1. CdCr2VO6 (space group R3), R3 order with 75% unlike pairs: DFT (PBEsol) V/N 10.2 A^3/atom
2. Sc4MnRuIn2 (space group P4/mmm, tetragonal): DFT (r2SCAN) V/N 20.2 A^3/atom
3. LuScC3N6 (space group R3): hybrid DFT (HSE06) V/N 14.5 A^3/atom
4. YSc4Mg15 (space group P4/mmm, tetragonal): DFT (r2SCAN) V/N 23.4 A^3/atom
5. LaRuGe (space group P4/nmm, tetragonal): vdW-DF3-opt1 V/N 21.5 A^3/atom
6. CuMn2Te6 (space group Pbca, orthorhombic): DFT (r2SCAN) V/N 26.6 A^3/atom
7. Sr2BiCu3O6 (space group P4/mmm, tetragonal): DFT (r2SCAN) V/N 14.2 A^3/atom
8. Cu2GeO3 (space group Amm2): hybrid DFT (HSE06) V/N 14.9 A^3/atom
9. AlZrMoS5 (space group R3m, rhombohedral): r2SCAN+rVV10 V/N 19.7 A^3/atom
10. Ta2V3W (space group R-3m, rhombohedral), -2% biaxial strain in the (11-20) plane: hybrid DFT (HSE06) V/N 15.0 A^3/atom
11. V5Pd (space group Cmmm, orthorhombic), -2.25% uniaxial strain along [001]: SevenNet-l3i5 (machine-learned potential) V/N 13.7 A^3/atom
12. SrCo2Ge2 (space group I4/mmm): r2SCAN+rVV10 V/N 17.3 A^3/atom